YSc2InN4 [P-42m] was studied in r2SCAN, where its mean electron effective mass equals 0.31 electron masses.
Within r2SCAN+U, Cs3Na2UCl9 [P-3m1] is found to have a mean electron effective mass of 29.00 electron masses.
Within r2SCAN+rVV10, AcZnGeI [R-3m] is found to have a mean electron effective mass of 0.21 electron masses.
Rb2Li2NpTe4 [C2/m] was studied in r2SCAN+rVV10, where its mean electron effective mass equals 5.40 electron masses.